PET-MAD-S 1.6+D3(BJ) (machine-learned potential) gives GaIn4B2P7 (space group Imm2) ((010) in-plane biaxial strain of +2%) a volume of 20.5 Å^3/atom. vdW-DF3-opt1 predicts that Ga3InTe2S2 (space group P3m1) has a C44 of 10.89 GPa and a VRH Poisson's ratio of 0.255. r2SCAN meta-GGA gives monoclinic Cu2GeS3 (space group Cc) (remark: signs depend on the cell's orientation) a piezoelectric stress coefficient e31 of 0.07 C m⁻², a piezoelectric stress coefficient e32 of 0.01 C m⁻², a piezoelectric stress coefficient e33 of 0.24 C m⁻² and a piezoelectric stress coefficient e35 of -0.02 C m⁻². When LiBO2 (P21/c) is measured, the formation enthalpy is -1019.2 kJ/mol (298.15 K). RPA@r²SCAN predicts that lithium metaborate (LiBO2) (space group I-42d) has an enthalpy of formation of -2.61 eV atom⁻¹. r2SCAN meta-GGA predicts that HfFePt2 (space group I4/mmm) has an electric field gradient asymmetry η at the hafnium nucleus of 0.00, an electric field gradient (EFG) Vzz at iron nuclei of 7.67 ×10²¹ V/m² and an electric field gradient asymmetry η at the iron nucleus of 0.00. r²SCAN+rVV10 predicts that Bi3Sn3Sb (space group P-1) has a shortest Sn–Sn distance of 3.01 Å, a shortest Sn–Sb bond length of 3.03 Å and a shortest Sn–Bi bond length of 3.10 Å. r2SCAN meta-GGA predicts that C3A (Ca3Al2O6) (space group I4/mmm) (evaluated at temperature T = 600 K) has a single-grain lattice thermal conductivity κl (a axis, 100 nm grain) of 4.5 W/m·K, a κL along b in a single 100 nm grain of 4.5 W/m·K and a κL along c in a single 100 nm grain of 2.4 W/m·K. DFT-LDA predicts that Zr5C4N (space group C2/m) has a near-Fermi-level density of states (DOS, window half-width ≈ 0.4 eV) of 0.185 states/eV per atom. r2SCAN meta-GGA predicts that Ga2Cu4La3 (space group C2/m) has a ⟨V_Bader⟩(La) of 22.8 Å³, a ⟨V_Bader⟩(Cu) of 19.7 Å³ and a ⟨V_Bader⟩(Ga) of 21.3 Å³. r²SCAN+rVV10 with HSE06 band edges predicts that hexagonal NbN (10-10) on top of cubic MgSe (100) (remark: this method failed a lab check: a barrier's change between two metals on one substrate) has a ΦBn of 2.40 eV and a ΦBp of 0.136 eV. r²SCAN+rVV10 shifted to the HSE06 gap gives Bi2WO10Te2 (space group C2/c) a nb(589 nm) of 2.34, an index of refraction at 589 nm approximately perpendicular to the bc-plane of 2.37 and a RI at 589 nm (5° from the c axis) of 2.41. r2SCAN meta-GGA predicts that a niobium-for-titanium substitution (NbTi) in amorphous TiO2 (site average, Fermi energy at the valence band edge, referenced to body-centred cubic Nb and hexagonal ω-Ti) (remark: the same calculation in HSE06 failed its lab check; a learned potential made the glass) has a formation energy of the defect with charge +1 of -1.21 eV, a formation energy of the defect with charge 0 of 1.67 eV and a formation energy of the defect with charge -1 of 4.57 eV. DFT-LDA gives PbGeSi4N8 (space group I-4) (remark: doubtful: it includes the strain energy of another functional's geometry) an enthalpy of formation of -0.79 eV atom⁻¹. r2SCAN meta-GGA gives CrZnN2 (space group Pna21) a centroid of the phonon DOS of 373 cm⁻¹, a Debye temperature ΘD based on the mean phonon frequency ⟨ω⟩ of 716 K, a widest phononic band gap of 97 cm⁻¹, an E_ZPE of 69.4 meV/atom and a cv at 298 K of 0.512 J/(g K). r²SCAN+rVV10 gives InHgTlCl2 (space group P21/m) an average electron effective mass of 0.59 m0. HSE06 hybrid DFT gives a SnSiF6(111) slab (space group Fm-3m) (terminated by half a layer of Sn over 3 F, from the bulk band edges) a surface IP of 8.02 eV. r²SCAN+rVV10 predicts that PdTe2 (space group Pnnm) has an intensity reflection coefficient at 450 nm of 42 %, an intensity reflection coefficient at 550 nm of 53 %, an intensity reflection coefficient at 633 nm of 59 % and an intensity reflection coefficient at 650 nm of 58 %. r2SCAN meta-GGA predicts that BaZnOS (space group Pca21) has an energy above hull (E_hull) of 96 meV/atom, an atomisation energy per atom of 4.28 eV atom⁻¹ and a D_calc of 4.93 g/cc. HSE06 hybrid DFT gives NiFe3Sn2P6O24 (space group R3) a theoretical energy gap of 1.09 eV. r2SCAN meta-GGA gives Hf2ON2 (space group P1) a theoretical smallest valence-to-conduction band separation at the same k-point of 2.48 eV and a theoretical band-gap energy (incl. SOC) of 2.40 eV. DD-RSH-CAM predicts that a nitrogen-for-sulfur substitution (NS) in Cu2BiLaO2S2 (space group P4mm) (1a (0, 0, 0.51)) has an acceptor level (0/-) above Ev of 0.97 eV and an acceptor level (0/-) below Ec of 0.79 eV. r²SCAN+rVV10 predicts that Ag4GeTe4 (space group Cmcm) has a shortest Ge–Te bond length of 2.62 Å and a shortest Ag–Te bond length of 2.74 Å. HSE06 + spin-orbit coupling predicts that p-type conduction in rocksalt gallium mononitride has a S at carrier concentration 1e+18 cm⁻³ and T = 600 K of 808 μV/K, a S at carrier concentration 1e+19 cm⁻³ and T = 600 K of 610 μV/K, a S at carrier concentration 1e+20 cm⁻³ and T = 600 K of 412 μV/K and a S at carrier concentration 1e+21 cm⁻³ and T = 600 K of 221 μV/K. HSE06 hybrid DFT gives KRa4F10 (space group I4/m) a theoretical energy gap of 0.00 eV. r2SCAN meta-GGA predicts that Pt3RuSc2Si4 (space group P-4m2) has an electric field gradient (EFG) Vzz at scandium nuclei of 1.46 ×10²¹ V/m², an electric field gradient asymmetry η at the scandium nucleus of 0.47, an absolute value of eQV_zz/h at the scandium nucleus of 7.77 MHz, a Sc NQR frequency ν_NQR (highest line) of 1.63 MHz and an electric field gradient asymmetry η at the ruthenium nucleus of 0.00. HSE06 hybrid DFT gives Al3CaSiN5 (space group P21) a theoretical energy gap of 5.07 eV. r2SCAN meta-GGA gives K3VO2S2 (space group P21/c) an enthalpy of formation of -1.93 eV atom⁻¹. r²SCAN+rVV10 with HSE06 band edges predicts that orthorhombic Ca2Ge (001)/monoclinic TaON (100) has a valence band offset (Ca2Ge relative to TaON) of 2.69 eV and a conduction band offset (Ca2Ge relative to TaON) of 0.308 eV. r²SCAN with HSE06 band edges predicts that Hf5Si3 on InAlAs2(001) (remark: this method failed its lab check) has a ΦBn of 0.68 eV and a ΦBp of 0.68 eV. r²SCAN with HSE06 band edges gives a neodymium-for-strontium substitution (NdSr) in Sr2Sb2O2Se3 (space group C2/m) (remark: By its imaginary polar vibration the perfect crystal would distort at 0 K, and these numbers are for the undistorted form; 4f levels left out) a transition level (+/-) above Ev of 0.86 eV and a transition level (+/-) below Ec of 0.30 eV. G0W0+BSE gives tetragonal KN3 (space group I4/mcm) (-2% uniaxial strain along [100]) a lowest direct exciton binding energy of 2.979 eV and a refractive index n at 589 nm with electron-hole interaction of 1.605. DFT (PBEsol) gives TiNbAlN (space group P-6m2) a volume of 13.4 Å^3/atom.